Calculations on ScTaC (Pmmn) with r²SCAN yield a G-modulus of 86.0 GPa, a Young's modulus E of 213 GPa, a Poisson ratio of 0.24, a density ρ of 8.53 g cm⁻³, a bulk modulus of 120 GPa and an AU of 1.9. Calculations on Pr4GaSe3 (Pm-3m) with r²SCAN yield a density ρ of 6.50 g cm⁻³, an E_hull (compound itself excluded from the hull) of -14 meV atom⁻¹ and a total density of states (TDOS) at EF of 0.28 per eV per atom. Calculations on ZrTiSi2 (P21/m) with r²SCAN yield a stiffness matrix element C46 of -4.8 GPa. With r2SCAN+rVV10, we obtain for the tetragonal BiOI (001)/hexagonal BeO (10-10) interface a W_sep of 0.28 J m⁻², a d_min (film–substrate) of 3.44 Å and an interfacial dipole of -0.17 eV. With r2SCAN+rVV10, we obtain for Rb3NaCe2Se6 (C2/m) a centre of gravity of the occupied Se 4p states with respect to the top of the valence band of -0.94 eV. With r2SCAN+rVV10, we obtain for Na3Y2ScSe6 (C2/m) (T = 300 K) a median phonon MFP for thermal transport of 18 nm, a median phonon group velocity (heat-carrying modes) of 2.0 km/s and a thermal-conductivity-weighted median phonon lifetime of 9.2 ps. With r2SCAN+rVV10, we obtain for the orthorhombic Ca2Ge (011)/cubic TiPtSn (110) interface a W_sep of 1.99 J m⁻², a d_min (film–substrate) of 2.58 Å and an interfacial dipole of -1.97 eV. Calculations on SrCa7Mn7TiO21 (P1) with r2SCAN+U yield a calculated energy gap Eg in the insulating spin channel of 1.77 eV. Calculations on K2CoO2 (P2_1/c) with r2SCAN+U yield a density-of-states mass of conduction electrons of 0.74 mₑ, an effective density of states in the conduction band at 300 K of 1.6e+19 per cm³, an energy offset of the next same-spin conduction band of 0.40 eV, a mh* of 47 mₑ, a hole density-of-states effective mass of 22 mₑ and an effective valence band density of states (300 K) of 2.7e+21 per cm³. With r2SCAN+rVV10, we obtain for recoil-free γ-ray resonance absorption by antimony-121 in BaIn2Sb4 (Pnma) an average isomer shift relative to InSb of -0.81 mm/s. With r2SCAN+rVV10, we obtain for HgCdS2 (P-4m2) (at 300 K) a κL along a of 1.2 W/(m·K), a lattice thermal conductivity along the b axis of 1.2 W/(m·K) and a κL,c of 0.70 W/(m·K). With r2SCAN+SOC, we obtain for p-type carriers in BaYF5 (C2/c) (remark: The holes are so heavy that they may hop rather than move in bands, which the calculation assumes) a thermoelectric power (TEP) at 900 K with doping of 1e+18 per cubic centimetre of 877 μV/K, a thermoelectric power (TEP) at 900 K with doping of 1e+19 per cubic centimetre of 679 μV/K, a thermoelectric power (TEP) at 900 K with doping of 1e+20 per cubic centimetre of 481 μV/K and a thermoelectric power (TEP) at 900 K with doping of 1e+21 per cubic centimetre of 285 μV/K. Calculations on LiAlAs2O7 (C2) with r²SCAN yield a pressure coefficient of the band gap dE_g/dP of 47.6 meV/GPa, a calculated V(dE_g/dV) of -5.69 eV, a calculated hydrostatic deformation potential of the lowest direct gap (dE/d ln V) of -5.06 eV and a bulk modulus of 120 GPa. Calculations on HfWCr (Imma) with r²SCAN (remark: metallic, and in good metals electrons carry most of the heat) yield a B/G ratio of 2.02, a longitudinal speed of sound of 4.55 km/s, a shear sound velocity of 2.49 km/s, a vm of 2.77 km/s, a Debye characteristic temperature of 324 K and a minimum lattice thermal conductivity κ_min of 0.81 W/(m·K). With r²SCAN, we obtain for Sc2VCo2 (C2/c) an E_f of -0.12 eV atom⁻¹. With r2SCANh, we obtain for Sn3GeS4 (R3) an electronic part of the relative permittivity (εel) of 8.13, a frequency of the softest optical mode at the Brillouin-zone center of 61 cm^-1 and a highest zone-centre vibrational frequency including the LO shift of 316 cm^-1.